compound & symmetry & theory & remark & magnetic moment [μB/formula unit] \\
\hline
FeLi4O5 & I4/m & r2SCAN+U & - & 4.54 \\
Pd2Cr & Fmmm & PBEsol+SOC & - & 0.00 \\
BiAsTeSeS & R3m & rev-vdW-DF2 & - & 0.00 \\
Bi2AuCe & P4/nmm & r2SCAN+rVV10 & - & 0.00 \\
InCdMg2Ba & I4mm & r²SCAN & - & 0.00 \\
Ag2CoLa4 & C2/m & r²SCAN & - & 1.01 \\
Na3LiS2O8 & P-4 & HSE06 & - & 0.00 \\
NiRhPd3 & Cm & PBEsol & another spin order may be lower & 2.37 \\